Within r²SCAN, TaNiRhCu (I-4m2) is found to have a number of electrons in occupied 5d states per Ta atom of 4.0, a DOS-weighted average of E − EF over occupied Ta 5d states of -3.14 eV, a number of electrons in occupied 3d states per Ni atom of 8.8, a DOS-weighted average of E − EF over occupied Ni 3d states of -2.02 eV, a number of electrons in occupied 4d states per Rh atom of 8.3 and a DOS-weighted average of E − EF over occupied Rh 4d states of -3.12 eV.

Holes in the valence band of InAuHf (F-43m, cubic) was studied in r2SCAN + spin-orbit coupling (remark: The undoped crystal's own electrons and holes change the coefficient by 10 μV/K or more up to 10¹⁹ per cm³ at 600 K and up to 10²⁰ at 900 K, and the second set's often at heavier doping and lower temperature too. Those values, of which some even have their sign reversed, hang on the gap, and on giving electrons and holes the same relaxation time. HSE06 gives these bands a gap of 0.51 eV), where its thermopower at 900 K for a doping level of 1e+18 cm⁻³ equals -148 μV/K, its thermopower at 900 K for a doping level of 1e+19 cm⁻³ equals -64 μV/K, its thermopower at 900 K for a doping level of 1e+20 cm⁻³ equals 264 μV/K and its thermopower at 900 K for a doping level of 1e+21 cm⁻³ equals 139 μV/K.

Within r²SCAN, Rh₂SrB₂ (Fddd, orthorhombic) is found to have a ρλ along the worst axis of 74.2 ×10⁻¹⁶ Ω m².

Within GW (G0W0 from r2SCAN), Sc₂Se₂S (C2/m, monoclinic) is found to have a calculated band gap of 2.06 eV.

Within r2SCAN+rVV10, CaSrAsBr (R3m, rhombohedral) is found to have an absolute value of eQV_zz/h at the calcium nucleus of 2.26 MHz, a highest zero-field quadrupole resonance frequency of the Ca nuclei of 0.484 MHz, a principal component of the electric field gradient at the arsenic site of 3.97 ×10²¹ V/m², an asymmetry parameter of the electric field gradient at As of 0.00, an absolute value of eQV_zz/h at the arsenic nucleus of 29.9 MHz and a highest zero-field quadrupole resonance frequency of the As nuclei of 14.9 MHz.

Within r²SCAN, the Ga 2p core level of GaVRu₂ (Fm-3m, cubic) (reference: gallium, in space group 64) is found to have a binding energy relative to the Fermi level of 1116.17 eV, a core-level binding energy shift of -0.23 eV, a core-level shift excluding final-state screening of -0.50 eV and a final-state contribution to the core-level shift of 0.26 eV.

Within PBEsol, ordered K₀.₅Li₀.₅TaO₃ (Pmm2, orthorhombic) is found to have a B0 of 176 GPa.

chalcopyrite magnesium silicon nitride (I-42d, tetragonal) was studied in RPA@r2SCAN, where its E_f equals -1.29 eV atom⁻¹.

Within r²SCAN, NiCoSc₂ (P4/mmm, tetragonal) is found to have a real relative permittivity (n² − k²) at 633 nm of 2.5 and an imaginary part of the relative permittivity at 633 nm of 12.

The (001) facet of YPSe₃S (P-1, triclinic) (Se-terminated, with SeS beneath) was studied in r2SCAN+rVV10, where its specific surface energy equals 0.13 J m-2.

Within r2SCAN+U, PuRaF₆ (R-3m, rhombohedral) is found to have a μ0M of 0.21 T.

Mg2Ti2Au2AgZn (P-4m2) was studied in PET-MAD-S 1.6 (machine-learned potential) (remark: without LO-TO splitting), where its maximum zone-center phonon frequency (no LO-TO splitting) equals 273 1/cm.

Co₂MnHf₂ (Immm, orthorhombic) was studied in r2SCAN + spin-orbit coupling, where its anisotropy constant K equals 4.13 MJ/m³ and its magnetocrystalline energy equals 0.66 meV per magnetic atom.

Within r²SCAN, Cd₂SrAs₂ (P-3m1, trigonal) is found to have an E_f of -0.79 eV atom⁻¹.

Within r²SCAN, ZnCo₆Ti₅ (Immm, orthorhombic) is found to have a magnetic moment per atom of 0.33 Bohr magnetons per atom.

CoNi14Pt (Amm2) was studied in r²SCAN, where its DOS at EF equals 1.11 per eV per atom.